Simulation summary

Formula	Symmetry	Theory	Remark	Result
P4/nmm Bi2OS2(001) on Fm-3m CaF2(110), fit 2	-	r²SCAN+rVV10 with HSE06 band edges	-	valence offset (film less substrate) 3.64 eV; conduction offset (film less substrate) -4.92 eV
tetragonal TiAl (001)/cubic In2O3 (110)	-	r²SCAN+rVV10 with HSE06 band edges	this method failed a lab check: a barrier's change between two metals on one substrate	electron barrier -0.526 eV; hole barrier 3.13 eV
Al3AgAs2Te2	P-4m2	r²SCAN + SOC	The undoped crystal's own electrons and holes change the coefficient by 10 μV/K or more up to 10¹⁸ per cm³ at 900 K, and the second set's often at heavier doping and lower temperature too. Those values hang on the gap, and on giving electrons and holes the same relaxation time. r2SCAN usually makes a gap too narrow. HSE06 gives these bands a gap of 1.46 eV	undoped conductivity over relaxation time (a, 600 K) 0.00027 ×10¹⁸ per Ω m s; undoped conductivity over relaxation time (a, 900 K) 0.018 ×10¹⁸ per Ω m s; undoped conductivity over relaxation time (c, 600 K) 9.1e-06 ×10¹⁸ per Ω m s; undoped conductivity over relaxation time (c, 900 K) 0.00094 ×10¹⁸ per Ω m s
BiPd4Sr2As3	P-4m2	hybrid DFT (HSE06)	-	calculated band gap with spin-orbit coupling 0.00 eV